We ran BLYP on LiBSe2 (I-42d) (under 4.5 GPa pressure) and found that its lowest optical-branch frequency at the BZ center (negative for an imaginary mode) is 94.60 cm-1, its relative permittivity εr (electronic contribution, averaged over directions) is 6.063, its long-wavelength refractive index n∞ averaged over polarisation directions is 2.462 and its birefringence n∥ − n⊥ relative to the optic axis is 0.028. When ScNbMoGa (P4mm) (biaxially strained by +1% in the (110) plane) is calculated with HISS, the lowest optical-branch frequency at the BZ center (negative for an imaginary mode) is 69.67 cm-1. We ran DFT-PBEsol on Ga5BSb6 (Pmm2) and found that its lowest optical-branch frequency at the BZ center (negative for an imaginary mode) is 42.55 cm-1. Experiment gives SnO2 (P42/mnm) a thermal conductivity of 0.302 W/(cm K) (ceramic, 310.5 K, 98 wt% SnO2, bulk density 6.56 g/cm3), a thermal conductivity of 55 W/(m K) (rutile, in the basal plane) and a thermal conductivity of 51.4 W/(m K) (tetragonal, single crystal, along c, 298 K, laser flash). When rutile tin dioxide (P42/mnm) is calculated with DFT-PBEsol, the lowest optical-branch frequency at the BZ center (negative for an imaginary mode) is 102.8 cm-1, the κl,avg (300 K) is 38.44 W/m-K, the 300 K lattice thermal conductivity (LTC) transverse to the c axis is 32.10 W/m-K, the lattice thermal conductivity κL along c at 300 K is 51.13 W/m-K and the mean phonon thermal conductivity κph at 300 K, excluding phonon-isotope scattering is 40.56 W/m-K. When Ca2Cu4Te3Se (Cm) (under 6 GPa pressure) is calculated with DFT (r2SCAN), the lowest optical-branch frequency at the BZ center (negative for an imaginary mode) is 41.92 cm-1. We ran r2SCAN+D3(BJ)-ATM on GaAl4N5 (Imm2) and found that its lowest optical-branch frequency at the BZ center (negative for an imaginary mode) is 162.1 cm-1, its relative permittivity εr (electronic contribution, averaged over directions) is 4.451 and its long-wavelength refractive index n∞ averaged over polarisation directions is 2.110. We ran DFT-PBEsol on NbCoGa2 (P4/mmm) and found that its lowest optical-branch frequency at the BZ center (negative for an imaginary mode) is 122.5 cm-1. We ran DFT (r2SCAN) on KZn2BO3Cl2 (R32) (+0.75% biaxial strain in the (0001) plane) and found that its lowest optical-branch frequency at the BZ center (negative for an imaginary mode) is 44.24 cm-1. We ran WC on Heusler HfAu2In and found that its lowest optical-branch frequency at the BZ center (negative for an imaginary mode) is 94.54 cm-1. We ran DFT (r2SCAN) on NiAs-type niobium monosulfide (+3% (10-10) biaxial strain, out-of-plane dimension fixed) and found that its lowest optical-branch frequency at the BZ center (negative for an imaginary mode) is 116.3 cm-1. When NiGe (nickel germanide) (P213) is calculated with DFT-PBEsol, the lowest optical-branch frequency at the BZ center (negative for an imaginary mode) is 82.39 cm-1. We ran DFT-PBEsol on Hf5Ru3 (P4/mmm) and found that its lowest optical-branch frequency at the BZ center (negative for an imaginary mode) is 52.09 cm-1. We ran PET-MAD-S 1.6 (machine-learned potential) on W3MoN4 (Pm) and found that its lowest optical-branch frequency at the BZ center (negative for an imaginary mode) is 80.73 cm-1. When Ti6WO12 (R-3) is calculated with DFT (r2SCAN), the lowest optical-branch frequency at the BZ center (negative for an imaginary mode) is 111.4 cm-1. When Sc3ZnIn3Si2 (P-62m) is calculated with DFT-PBEsol, the lowest optical-branch frequency at the BZ center (negative for an imaginary mode) is 88.59 cm-1, the ab-plane electron-phonon resistivity at 300 K is 51.50 μΩ-cm, the phonon-limited electrical resistivity ρc at 300 K is 63.30 μΩ-cm, the λ is 0.527 and the mean free path of electrons at 300 K is 3.659 nm. When Y2Ge2O7 (yttrium pyrogermanate) (C2/m) (biaxially strained by +1% in the (001) plane) is calculated with PBEsol+SOC, the lowest optical-branch frequency at the BZ center (negative for an imaginary mode) is -32.23 cm-1. We ran DFT-PBEsol on YInCO (R-3m) and found that its lowest optical-branch frequency at the BZ center (negative for an imaginary mode) is 64.20 cm-1. When YScN2 (C2/m) is calculated with SevenNet-0 (machine-learned potential), the lowest optical-branch frequency at the BZ center (negative for an imaginary mode) is 127.8 cm-1. We ran rigid-ion Morse (force field) on CaMgO2 (calcium magnesium oxide) (P3121) and found that its lowest optical-branch frequency at the BZ center (negative for an imaginary mode) is -62.04 cm-1. We ran PET-MAD-S 1.6 (machine-learned potential) on Sn3Cd2HgTe6 (P3m1) and found that its lowest optical-branch frequency at the BZ center (negative for an imaginary mode) is -26.07 cm-1. When BaSrAg4Ge2Si2 (Amm2) (+4.5% biaxial strain in the (001) plane, other dimensions held) is calculated with DFT (r2SCAN), the lowest optical-branch frequency at the BZ center (negative for an imaginary mode) is 35.18 cm-1. We ran hybrid DFT (HSE06) on GaAl2BN4 (P3m1) and found that its lowest optical-branch frequency at the BZ center (negative for an imaginary mode) is 134.0 cm-1. When TiIrRhCu (F-43m) is calculated with PET-OMAD-S (machine-learned potential), the lowest optical-branch frequency at the BZ center (negative for an imaginary mode) is 163.1 cm-1. When Mg2ScNbO6 (Fm-3m) is calculated with BEEF-vdW, the lowest optical-branch frequency at the BZ center (negative for an imaginary mode) is -309.9 cm-1. We ran vdW-DF3-opt1 on Sc2PbTiO6 (R3) and found that its lowest optical-branch frequency at the BZ center (negative for an imaginary mode) is 81.97 cm-1. We ran DFT-PBEsol on Au2Al2S3Se (C2) and found that its lowest optical-branch frequency at the BZ center (negative for an imaginary mode) is 32.20 cm-1, its relative permittivity εr (electronic contribution, averaged over directions) is 8.115 and its long-wavelength refractive index n∞ averaged over polarisation directions is 2.849. We ran SevenNet-l3i5 (machine-learned potential) on NbVMo (P3m1) and found that its lowest optical-branch frequency at the BZ center (negative for an imaginary mode) is 124.8 cm-1. When Sr2GeO4 (strontium orthogermanate) (Ama2) is calculated with DFT-PBEsol, the lowest optical-branch frequency at the BZ center (negative for an imaginary mode) is 66.95 cm-1, the relative permittivity εr (electronic contribution, averaged over directions) is 3.456 and the long-wavelength refractive index n∞ averaged over polarisation directions is 1.859. We ran DFT-PBEsol on Sr3PtO4 (I4/mmm) and found that its lowest optical-branch frequency at the BZ center (negative for an imaginary mode) is 17.90 cm-1, its relative permittivity εr (electronic contribution, averaged over directions) is 5.030, its long-wavelength refractive index n∞ averaged over polarisation directions is 2.243 and its birefringence n∥ − n⊥ relative to the optic axis is -0.201. When Sr2CuO3 (distrontium cuprate) (Immm) is calculated with DFT-PBEsol, the lowest optical-branch frequency at the BZ center (negative for an imaginary mode) is 119.1 cm-1. When HgZn5S4Se2 (P3m1) is calculated with DFT (r2SCAN), the lowest optical-branch frequency at the BZ center (negative for an imaginary mode) is 24.12 cm-1, the κl,avg (300 K) is 2.873 W/m-K, the 300 K lattice thermal conductivity (LTC) transverse to the c axis is 3.821 W/m-K and the mean phonon thermal conductivity κph at 300 K, excluding phonon-isotope scattering is 2.976 W/m-K. When NaSnAs (P63mc) is calculated with PET-OMat-S+D3(BJ) (machine-learned potential), the lowest optical-branch frequency at the BZ center (negative for an imaginary mode) is 35.86 cm-1, the κl,avg (300 K) is 1.717 W/m-K, the 300 K lattice thermal conductivity (LTC) transverse to the c axis is 2.055 W/m-K, the lattice thermal conductivity κL along c at 300 K is 1.043 W/m-K and the mean phonon thermal conductivity κph at 300 K, excluding phonon-isotope scattering is 1.731 W/m-K.